| formula | symmetry | method | permittivity at 633 nm (ε1) | permittivity at 633 nm (ε2) |
|---|---|---|---|---|
| Li4Ca5Pt4 | I4/m, No. 87 | r²SCAN | -4.9 | 10 |
| BaNi3Au2 | P6/mmm, No. 191 | r²SCAN | -0.92 | 19 |
| Ti6C2N | P4_2/mnm, No. 136 | r²SCAN | 5.0 | 15 |
| La3Co2Ga3 | C2/m, No. 12 | r²SCAN | -0.38 | 21 |
| V12MoSi3 | Pmmm | r²SCAN | -5.0 | 29 |
| SrIrAl5 | P4/mmm, No. 123 | r²SCAN | -3.7 | 24 |
| Zr2RhGe2 | P4/mbm, No. 127 | r²SCAN | 11 | 19 |
| ScPdZnAl | F-43m, No. 216 | r²SCAN | -8.3 | 13 |
| ZrTa2Mn3 | P4/mmm | r²SCAN | 18 | 31 |
| Ag2AuTe3 | Immm, No. 71 | r²SCAN | -6.1 | 3.1 |
| Pd2Pt2Zn | Immm | r²SCAN | -15 | 25 |
| Ca3Au2Ge3 | Cmcm | r²SCAN | 8.4 | 15 |
| CaGa2Sb2 | R-3m, No. 166 | r2SCAN+rVV10 | 20 | 9.9 |
| CaZn9In2 | R-3m | r²SCAN | -25 | 35 |
| GeAs | R-3m, No. 166 | r2SCAN+rVV10 | 18 | 5.3 |
| Sc3AgN | Imma, No. 74 | r²SCAN | 6.3 | 12 |